Calculated properties

C4H6O6 (P-1) was studied in r2SCAN+rVV10, where its elastic constant (C45) equals -15.4 GPa, its elastic constant (C46) equals -9.0 GPa and its elastic constant (C56) equals 16.1 GPa.
Within DFT-r2SCAN, Al8Ta6O27F (P1, #1) is found to have an elastic constant (C44) of 99.6 GPa, an elastic constant (C55) of 107 GPa, an elastic constant (C66) of 123 GPa, an elastic constant (C14) of 2.0 GPa, an elastic constant (C15) of 5.0 GPa and an elastic constant (C16) of 3.4 GPa.
CaCoTeO6 (C2, #5) was studied in r2SCAN+U, where its elastic constant (C11) equals 275 GPa, its elastic constant (C12) equals 107 GPa, its elastic constant (C13) equals 63.9 GPa, its elastic constant (C22) equals 269 GPa, its elastic constant (C23) equals 62.3 GPa and its elastic constant (C33) equals 134 GPa.
YFeF5 (C2/c, #15) was studied in r2SCAN+U, where its elastic constant (C46) equals -8.8 GPa.
Within DFT-r2SCAN, NiPt2Al4 (R-3m) is found to have an elastic constant (C11) of 262 GPa, an elastic constant (C12) of 139 GPa, an elastic constant (C13) of 108 GPa, an elastic constant (C33) of 270 GPa, an elastic constant (C44) of 47.6 GPa and an elastic constant (C14) of -28.6 GPa.
Within DFT-r2SCAN, La5Sn3S (P6_3/mcm, #193) is found to have an elastic constant (C11) of 119 GPa, an elastic constant (C12) of 37.6 GPa, an elastic constant (C13) of 34.8 GPa, an elastic constant (C33) of 76.1 GPa and an elastic constant (C44) of 29.9 GPa.
PdAuZn2 (P4/mmm, #123) was studied in DFT-r2SCAN, where its elastic constant (C11) equals 199 GPa, its elastic constant (C12) equals 99.8 GPa, its elastic constant (C13) equals 145 GPa, its elastic constant (C33) equals 154 GPa, its elastic constant (C44) equals 69.2 GPa and its elastic constant (C66) equals 14.4 GPa.
YAu3Ga3 (P2_1/m, #11) was studied in DFT-r2SCAN, where its elastic constant (C44) equals 30.7 GPa, its elastic constant (C55) equals 38.9 GPa, its elastic constant (C66) equals 28.3 GPa, its elastic constant (C15) equals -7.3 GPa, its elastic constant (C25) equals 5.3 GPa and its elastic constant (C35) equals -5.2 GPa.
Within r2SCAN+rVV10, C16H8O10Sc2 (I4122) is found to have an elastic constant (C11) of 40.7 GPa, an elastic constant (C12) of 39.3 GPa, an elastic constant (C13) of 22.1 GPa, an elastic constant (C33) of 103 GPa, an elastic constant (C44) of 17.6 GPa and an elastic constant (C66) of 15.0 GPa.
Within r2SCAN+rVV10, GeF4 (I-43m, #217) is found to have an elastic constant (C11) of 17.2 GPa, an elastic constant (C12) of 13.0 GPa and an elastic constant (C44) of 9.1 GPa.
Within DFT-r2SCAN, Ca2Pt4InGe3 (P-4m2) is found to have an elastic constant (C11) of 142 GPa, an elastic constant (C12) of 73.6 GPa, an elastic constant (C13) of 113 GPa, an elastic constant (C33) of 176 GPa, an elastic constant (C44) of 34.7 GPa and an elastic constant (C66) of 3.4 GPa.
ScZr3Ir4 (Pmmm, #47) was studied in DFT-r2SCAN, where its elastic constant (C11) equals 271 GPa, its elastic constant (C12) equals 174 GPa, its elastic constant (C13) equals 175 GPa, its elastic constant (C22) equals 257 GPa, its elastic constant (C23) equals 145 GPa and its elastic constant (C33) equals 259 GPa.
Within DFT-r2SCAN, Ba2Cu2P2Te2O13 (C2/c, #15) is found to have an elastic constant (C46) of -10.6 GPa.
MgPd3Au2 (Cmmm, #65) was studied in DFT-r2SCAN, where its elastic constant (C44) equals 76.6 GPa, its elastic constant (C55) equals 78.2 GPa and its elastic constant (C66) equals 54.6 GPa.
Within DFT-r2SCAN, AlN (R3m, #160) is found to have an elastic constant (C11) of 406 GPa, an elastic constant (C12) of 144 GPa, an elastic constant (C13) of 88.0 GPa, an elastic constant (C33) of 443 GPa, an elastic constant (C44) of 117 GPa and an elastic constant (C14) of 11.9 GPa.
Nb2Mo2C3 (C2/m, #12) was studied in DFT-r2SCAN, where its elastic constant (C11) equals 388 GPa, its elastic constant (C12) equals 141 GPa, its elastic constant (C13) equals 182 GPa, its elastic constant (C22) equals 470 GPa, its elastic constant (C23) equals 120 GPa and its elastic constant (C33) equals 459 GPa.